[GGA-PBEsol] Li4Zn4As3P [P-43m] (remark: doubtful): static permittivity = 17.3
[r²SCAN+rVV10] Lu2CdTe4 [Fd-3m]: static permittivity = 14.4
[GGA-PBE] Sr2ZrSnO6 [I4/m]: static permittivity = 28.7
[GGA-PBEsol] Na3SbS4 [I-43m], -2% uniaxial strain parallel to [111]: static permittivity = 13.7
[r²SCAN] AgRhS2 [Fd-3m]: static permittivity = 32.9
[r²SCAN] AgTiF5 [Immm]: static permittivity = 17.5
[r²SCAN] Ba2HoTaO6 [I4/m]: static permittivity = 36.2; vs lab value: Ba(Ho0.5Ta0.5)O3 (alloy, Fm-3m): static permittivity 39.6 (ceramic, microwave frequency)
[r²SCAN] Li3Al3O2(CN2)4 [P-3m1]: static permittivity = 10.6
[r²SCAN] NaSnP [P63mc]: static permittivity = 14.1
[r²SCAN] AgCa2LaS4 [Cmmm]: static permittivity = 25.7
[GGA-PBEsol] ZnSiN2 [R3m] (remark: doubtful): static permittivity = 10.7
[GGA-PBE] rock-salt NaBr [Fm-3m], -1.5% equibiaxial strain in (111): static permittivity = 6.7; vs lab value: unstrained NaBr (Fm-3m): static permittivity 5.99 (bulk)
[GGA-PBE] ordered Mg0.5Zn0.5O [P3m1], -1% uniaxial strain parallel to [1-100]: static permittivity = 7.8
[GGA-PBEsol] hexagonal La2O3 [P-3m1], -1.5% biaxial strain in the (0001) plane: static permittivity = 24.5; vs lab value: unstrained La2O3 (hexagonal, P-3m1): static permittivity 30
[r²SCAN] ordered Hf0.5Zr0.5O2 [Pm]: static permittivity = 23.2; vs lab value: Hf0.5Zr0.5O2 (alloy, mixed orthorhombic/tetragonal): static permittivity 36 (298 K, 10 nm ALD film, oxygen-rich (10 s ozone dose), 1 kHz, zero bias, small-signal capacitance)
[r²SCAN] Na2SnO3 [C2/m]: static permittivity = 8.7
[GGA-PBE] Sc3In2AlN6 [C2/m]: static permittivity = 61.8
[GGA-PBEsol] ordered Mg0.875Zn0.125Se [Cmmm] (remark: doubtful): static permittivity = 23.0
[GGA-PBE] elpasolite Cs2LiLaCl6, under 4 GPa pressure: static permittivity = 8.1
[GGA-PBEsol] ordered Hf0.25Ti0.75O2 [Amm2] (remark: doubtful): static permittivity = 37.3
[GGA-PBEsol] LaOF [R-3m], using the YOF cell parameters: static permittivity = 9.8
[r²SCAN] BeB2S4 [Pc]: static permittivity = 7.4
[GGA-PBEsol] Li2CdZnF6 [R3]: static permittivity = 8.8
[r²SCAN+rVV10] TlAgSe [P4/nmm]: static permittivity = 32.3
[LDA] LiBS2 [P3m1], -1% uniaxial strain parallel to [0001]: static permittivity = 11.8
[GGA-PBEsol] ordered Cs0.5K0.5Cl [R-3m], (0001) in-plane biaxial strain of +1%, no out-of-plane cell relaxation: static permittivity = 6.0
[r²SCAN] Nb9O21(PO4) [C2]: static permittivity = 39.5
[GGA-PBEsol] ilmenite-type LiNbO3 [R-3]: static permittivity = 21.9; vs lab value: LiNbO3 (R3c): static permittivity 28 (single crystal, 298 K, component along modulating field)
[HSE] BaS2 [C2/c]: static permittivity = 9.4
[GGA-PBEsol] HfSiC2 [P63mc] (remark: doubtful): static permittivity = 18.8
[r²SCAN] Ba2ScPaO6 [I4/m]: static permittivity = 25.2
[r²SCAN] CaZrF6 [P-1]: static permittivity = 10.4